DFT results

Formula  Symmetry  Case  expt.  Method  Remark  Result
tetragonal Ga7NP6  I-4m2, No. 119  -  -  GGA-PBEsol  -  formation energy -0.34 eV atom⁻¹
monoclinic ordered CuGa0.5Al0.5SSe  C2, No. 5  -  -  r²SCAN  -  a-axis length 7.706 Å; lattice constant b 10.79 Å; length of lattice vector c 5.438 Å; crystal density 4.621 g/cm3; mean NN distance 2.315 Å; lattice parameter β (conventional cell) 134.9 degrees
tetragonal FeNi4  I4/m, No. 87  -  Fe0.2Ni0.8 (alloy, fcc, Fm-3m): density = 8.65 g/cm³ (298 K)  r²SCAN  -  modulus of rigidity (G) 93.9 GPa; Young's modulus of elasticity 245 GPa; Poisson ratio (ν) 0.31; crystal density 8.95 g/cm3; K 210 GPa; A^U 1.1
hexagonal La3RuBi  P63/mmc, No. 194  -  -  r2SCAN+rVV10  -  average interband dielectric loss factor ε″ over the 800–2500 nm band 24
hexagonal HfPdCuAl  P-6m2, No. 187  -  -  r²SCAN  -  unscreened Drude plasma energy 3.84 eV; lowest unscreened intraband plasma energy over electric-field directions 2.42 eV; ħω of the lowest plasmon 14.23 eV; absorptance averaged over the solar spectrum in the opaque limit 48 %; T_vis of a 10 nm film 30 %; hyperbolic window width 0.00 eV
ZrWGe4  P6422  (0001) surface  -  r²SCAN  -  surface energy γ 1.54 J/m^2
tetragonal La8Sn5Bi(3 1 0) surface  I-4, No. 82  -  -  r²SCAN  on the first side of (310), with the saddle 0.49 eV below the gas  Ea(NH3(g) dissociative adsorption, r2SCAN) 0.00 eV
orthorhombic Sc4CoIn  Immm, No. 71  -  -  r²SCAN  -  formation energy -0.34 eV atom⁻¹
tetragonal MnBe12  I4/mmm, No. 139  -  -  r²SCAN  -  worst-axis resistivity scaling figure of merit ρ0 × λ 21.3 ×10⁻¹⁶ Ω m²; spin polarisation of the current -17 %
tetragonal Ag2BeGeS4  I-4, No. 82  Ge_S  -  r2SCAN with HSE06 band edges  -  E(1+/2+) - E_VBM 0.39 eV; E_CBM - E(1+/2+) 2.27 eV; E(0/1+) - E_VBM 0.97 eV; E_CBM - E(0/1+) 1.69 eV; E(1−/0) - E_VBM 1.68 eV; E_CBM - E(1−/0) 0.98 eV
cubic Tm3Ru4Ge13  Pm-3n, No. 223  -  -  r²SCAN  -  N_5d(EF) of Tm in states/(eV·Tm atom) 0.27; N_4d(EF) of Ru in states/(eV·Ru atom) 0.39; N_4s(EF) of Ge in states/(eV·Ge atom) 0.029; N_4p(EF) of Ge in states/(eV·Ge atom) 0.25
cubic GaMo4Te8  F-43m, No. 216  -  -  r2SCAN+rVV10  -  Ga 4s PDOS per atom integrated over occupied states 1.2; centre of gravity of the occupied Ga 4s states with respect to the top of the valence band -7.30 eV; Ga 4p PDOS per atom integrated over occupied states 2.0; Mo 4d PDOS per atom integrated over occupied states 5.4; centre of gravity of the occupied Mo 4d states with respect to the top of the valence band -2.08 eV; Te 5s PDOS per atom integrated over occupied states 1.7